Calculated properties

ZnNi$_{6}$Ta (P4/mmm) by r2SCAN -> energy above hull 0.0 meV/atom, cohesive energy 4.94 eV/atom, states at Fermi level 0.52 per eV per atom, unenhanced Sommerfeld coefficient 9.76 mJ/(mol K²), density 10.84 g/cm³, formation energy with spin-orbit coupling -0.271 eV/atom
IrLa$_{5}$Si$_{2}$ (Pnma) by r2SCAN -> energy above hull 0.0 meV/atom, cohesive energy 5.26 eV/atom, states at Fermi level 0.65 per eV per atom, unenhanced Sommerfeld coefficient 12.32 mJ/(mol K²), density 6.75 g/cm³, formation energy with spin-orbit coupling -0.737 eV/atom
ZrO$_{2}$ (Pnma) by r2SCAN -> vibrational entropy (50 K) 1.8 J/(mol K), vibrational entropy (100 K) 9.0 J/(mol K), vibrational entropy (200 K) 29.7 J/(mol K), vibrational entropy (298 K) 49.2 J/(mol K), vibrational entropy (600 K) 93.6 J/(mol K), vibrational entropy (1000 K) 129.9 J/(mol K) [measured: ZrO2 (phase not stated): standard entropy 50.7 J/(mol K) (298 K)]
Rh$_{2}$CoCr (Pmmm) by r2SCAN -> energy above hull 62 meV/atom, cohesive energy 4.83 eV/atom, states at Fermi level 0.80 per eV per atom, unenhanced Sommerfeld coefficient 7.56 mJ/(mol K²), density 10.04 g/cm³